tetragonal ordered Li3Sb0.5As0.5 in P4/mmm, 1 + 1 superlattice
functional: GW (G0W0 from PBE)
calculated bandgap energy: 1.46 eV

tetragonal Ge3O4 in P42/mbc, oxygen-site vacancy, site 8g at 0.33 0.83 0.25
functional: r²SCAN with HSE06 band edges
remark: further charges may be stable
E(2+/+) - E_VBM: 0.74 eV
E_CBM - E(2+/+): 2.44 eV
E(+/0) - E_VBM: 1.14 eV
E_CBM - E(+/0): 2.04 eV
E(0/−) - E_VBM: 2.20 eV
E_CBM - E(0/−): 0.98 eV

orthorhombic Ba4BiScTi4O15 in Cmmm
functional: r²SCAN
ΔE_hull: 55 meV per atom
E_coh per atom: 6.22 eV/atom
ρ_calc: 6.39 g/cm³
energy of formation including the spin-orbit interaction: -3.166 eV/atom

rhombohedral Fe13O14 in R-3
functional: HSE06
largest absolute integrated magnetization in any Fe atomic sphere: 4.01 Bohr magnetons

orthorhombic RbGe2N3 in Cmc21
functional: r²SCAN shifted to the HSE06 gap
n(0): 2.17
ion-clamped dielectric constant: 4.73
real refractive index (589 nm): 2.24
long-wavelength Δn: 0.098
birefringence Δn at 589 nm: 0.109
νd: 23

orthorhombic NiCoGeO4 in Imma
functional: r²SCAN+U
ΔE to next VB (same spin): 0.06 eV

orthorhombic KSnH in Ama2, -3% biaxial strain in the (001) plane
functional: PET-OMAD-S (machine-learned potential)
remark: without LO-TO splitting
maximum zone-center phonon frequency (no LO-TO splitting): 1464 1/cm

Ca3Al2O6 in I4/mmm
functional: an independent-particle absorption spectrum (r²SCAN+rVV10, shifted to HSE06's gap)
calculated energy of the absorption threshold above the fundamental gap: 1.17 eV
birefringence Δn at 589 nm: 0.035
real refractive index (589 nm): 1.81
measured: Ca3Al2O6 (phase not stated): refractive index 1.71 (at 589 nm, cubic)